TiVAs (space group Pnma) was studied in DFT-r2SCAN, where its quadrupole coupling size (V) equals 4.15 MHz, its highest NQR line (V) equals 0.878 MHz, its field gradient Vzz (As) equals 3.66 ×10²¹ V/m², its field gradient's asymmetry (As) equals 0.16, its quadrupole coupling size (As) equals 27.5 MHz and its highest NQR line (As) equals 13.8 MHz. Within r2SCAN+U, MgVP2O7 (space group C2) is found to have a quadrupole coupling size (V) of 4.11 MHz, a highest NQR line (V) of 0.879 MHz, a field gradient Vzz (P) of 6.66 ×10²¹ V/m² and a field gradient's asymmetry (P) of 0.05. Within DFT-r2SCAN, NaSiON (space group No. 29) is found to have a quadrupole coupling size (N) of 1.93 MHz and a highest NQR line (N) of 1.47 MHz. Within r2SCAN+rVV10, Na₃Sr₃AlP₄ (space group No. 186) is found to have a quadrupole coupling size (Sr) of 27.0 MHz, a highest NQR line (Sr) of 4.30 MHz, a field gradient Vzz (Al) of 0.83 ×10²¹ V/m², a field gradient's asymmetry (Al) of 0.00, a quadrupole coupling size (Al) of 2.96 MHz and a highest NQR line (Al) of 0.887 MHz.